formula, space group, theory, K0 [GPa]
TiOF₂, #123, r2SCAN, 145